DFT results

ceria (CeO2) (Fm-3m), Sc on Ce's site next to a vacancy of O by hybrid DFT (HSE06) (remark: shallow levels aren't counted) → highest thermodynamically stable charge state 2 e
zinc-blende ZnS (F-43m), Na on Zn's site next to interstitial H by hybrid DFT (HSE06) (remark: shallow levels aren't counted) → highest thermodynamically stable charge state 0 e, most negative stable charge state -2 e